DFT results

When Ca1 Cd1 Nb4 O12 in No. 12 is calculated with PET-OMAD-S (machine-learned potential), the unit cell volume is 463.0 Å³, the number of atoms in the cell is 36 and the volume per atom is 12.86 Å³. When Mo2 Ni1 Si2 in No. 12 is calculated with PET-OMat-S (machine-learned potential), the volume of the unit cell is 268.7 Å³ and the number of formula units Z is 4. When Cu2GaO4 in Imma is calculated with r2SCAN+U, the unit cell volume (Z = 4) is 283.6 Å³. When Sr3GaO2 in P-6m2 is calculated with DFT (r2SCAN), the unit cell volume (6 atoms) is 128.1 Å³. When inverse perovskite Sc3AlC is calculated with PET-MAD-S 1.6 (machine-learned potential), the volume of the conventional unit cell is 91.09 Å³ and the number of formula units Z is 1. When H4 Li3 Na1 in No. 221 is calculated with PW91, the unit cell volume (8 atoms) is 79.41 Å³. When C20H26CoF8N4O10 in No. 2 is calculated with r2SCAN+rVV10, the conventional cell volume (Z = 1) is 656.9 Å³. We ran hybrid DFT (HSE06) on ZrSnTaSe4Te2 in Cm and found that its unit cell volume (Z = 2) is 541.9 Å³. We ran DFT (r2SCAN) on Cd1 Mg3 S1 Se1 Te2 in No. 8 and found that its unit-cell volume (16 atoms) is 468.8 Å³. We ran DFT (r2SCAN) on Ni3 Sn8 in No. 123 and found that its cell volume is 239.1 Å³ and its number of atoms in the cell is 11. When Cu1 K1 S1 in No. 62 is calculated with DFT (r2SCAN), the unit-cell volume is 352.8 Å³ and the number of atoms in the cell is 12. When Al1 In1 Lu1 O6 Sc1 in No. 146 is calculated with MACE-MPA-0 (machine-learned potential), the conventional cell volume (hexagonal axes, Z = 3) is 352.4 Å³. When Co1 Mn1 Sb4 in No. 10 is calculated with PET-OMat-S (machine-learned potential), the cell volume is 124.1 Å³, the number of formula units Z is 1 and the volume per atom is 20.69 Å³. When Pd3As2 in Ibam is calculated with PET-MAD-S 1.6 (machine-learned potential), the unit-cell volume (20 atoms) is 332.2 Å³ and the volume per atom is 16.61 Å³. We ran revPBE+D3 on cubic zirconia and found that its unit cell volume is 131.5 Å³, its number of formula units Z is 4 and its volume per atom is 10.96 Å³. We ran PET-OMat-S (machine-learned potential) on CrVO3 in R3c (remark: not the ground state) and found that its unit cell volume (hexagonal axes, 30 atoms) is 316.1 Å³. When B2 TiFe is calculated with revTPSS, the volume of the conventional unit cell is 24.98 Å³ and the number of atoms in the cell is 2. We ran PBE+U on Na4FeNi2O6 in C2/m and found that its unit cell volume (Z = 2) is 352.3 Å³. We ran GFN1-xTB (tight binding) on zinc-blende beryllium selenide in No. 216 and found that its conventional cell volume (8 atoms) is 136.1 Å³. We ran r2SCAN+rVV10 on Ca1 Ga1 Ir1 Sr1 in No. 160 and found that its unit cell volume (hexagonal axes) is 361.9 Å³ and its number of formula units Z is 3. When C6 Hf3 Nb1 Ta2 in No. 164 is calculated with DFT (PBEsol), the volume of the unit cell (12 atoms) is 138.4 Å³. We ran r2SCAN+rVV10 on Bi1 Cu4 O3 in No. 2 and found that its cell volume (Z = 10) is 1065 Å³. When P4 Si3 in No. 176 is calculated with DFT (PBE), the unit cell volume is 304.8 Å³ and the number of formula units Z is 2. We ran rVV10 on Ge1 S1 Se1 Sn1 in No. 6 and found that its unit cell volume is 205.4 Å³ and its number of formula units Z is 2.